{"compound": "Au2Zn3", "space_group": "Cmcm, No. 63", "method": "r²SCAN", "remark": "metallic, and in good metals electrons carry most of the heat", "ratio of bulk modulus to shear modulus": 3.65, "longitudinal elastic wave velocity (vl) [km s⁻¹]": 3.66, "transverse wave speed cT [km s⁻¹]": 1.64, "average sound speed v_avg [km s⁻¹]": 1.85, "θ_Debye [K]": 222, "minimum lattice thermal conductivity κ_min [W m⁻¹ K⁻¹]": 0.63}
{"compound": "PtCuZn3Sn2", "space_group": "P63/mmc", "method": "r²SCAN", "remark": "metallic, and in good metals electrons carry most of the heat", "ratio of bulk modulus to shear modulus": 2.68, "longitudinal elastic wave velocity (vl) [km s⁻¹]": 4.03, "transverse wave speed cT [km s⁻¹]": 2.01, "average sound speed v_avg [km s⁻¹]": 2.26, "θ_Debye [K]": 259, "minimum lattice thermal conductivity κ_min [W m⁻¹ K⁻¹]": 0.66}
{"compound": "Fe2Sb3Se", "space_group": "Pm, No. 6", "method": "r²SCAN", "remark": "metallic, and in good metals electrons carry most of the heat", "ratio of bulk modulus to shear modulus": 1.11, "longitudinal elastic wave velocity (vl) [km s⁻¹]": 4.25, "transverse wave speed cT [km s⁻¹]": 2.72, "average sound speed v_avg [km s⁻¹]": 2.99, "θ_Debye [K]": 327, "minimum lattice thermal conductivity κ_min [W m⁻¹ K⁻¹]": 0.73}